Zr3Ti4 [P63/m] by r²SCAN => interband ε2 (0.5 eV) 61, interband ε2 (0.75 eV) 74, interband ε2 (1 eV) 54, interband ε2 (1.25 eV) 41, interband ε2 (1.5 eV) 37, interband ε2 (2 eV) 29
Rh₇Mg₄As₆ [Im-3m, no. 229] by r²SCAN => interband ε2 (0.5 eV) 43, interband ε2 (0.75 eV) 36, interband ε2 (1 eV) 17, interband ε2 (1.25 eV) 14, interband ε2 (1.5 eV) 22, interband ε2 (2 eV) 24
Ba2MgAg [Cmcm] by r²SCAN => interband ε2 (3 eV) 4.6, interband ε2 (5 eV) 3.3
La4IrSe3 [Cmmm] by r²SCAN+rVV10 => interband ε2 (3 eV) 9.6, interband ε2 (5 eV) 7.9
SnZr₂SiTe₂ [P-4m2, no. 115] by r²SCAN => interband ε2 (0.5 eV) 28, interband ε2 (0.75 eV) 8.2, interband ε2 (1 eV) 13, interband ε2 (1.25 eV) 14, interband ε2 (1.5 eV) 18, interband ε2 (2 eV) 17
GaZn₂Ir [P6₃/mmc, no. 194] by r²SCAN => interband ε2 (3 eV) 11, interband ε2 (5 eV) 6.7
Sn₄Rh₄Mg₃ [Immm, no. 71] by r²SCAN => interband ε2 (0.5 eV) 87, interband ε2 (0.75 eV) 51, interband ε2 (1 eV) 30, interband ε2 (1.25 eV) 26, interband ε2 (1.5 eV) 22, interband ε2 (2 eV) 17
AsTe₅ [Cmmm, no. 65] by r²SCAN+rVV10 => interband ε2 (0.5 eV) 145, interband ε2 (0.75 eV) 149, interband ε2 (1 eV) 97, interband ε2 (1.25 eV) 40, interband ε2 (1.5 eV) 21, interband ε2 (2 eV) 14